{"compound": "NRuZr₂", "space_group": "#71", "method": "PBEsol+DMFT", "calculated bandgap energy [eV]": 0.00}
{"compound": "HfPt₈", "space_group": "#139", "method": "r²SCAN", "average interband ε₂ between 800 and 2500 nm": 51}
{"compound": "Br₃ClCsCu₂Tl", "space_group": "#1", "system": "under biaxial strain of +2.4% in the (001) plane", "method": "GGA-PBEsol", "lowest zone-center optical phonon frequency (negative if imaginary) [cm⁻¹]": 18.85, "average high-frequency dielectric constant": 3.747, "isotropically averaged refractive index n(λ → ∞)": 1.936}
{"compound": "C₂Na₂Pt", "space_group": "#164", "method": "HSE", "calculated direct band gap [eV]": 1.00, "calculated SOC-corrected band gap [eV]": 0.61, "calculated lowest direct bandgap including spin-orbit interaction [eV]": 0.76}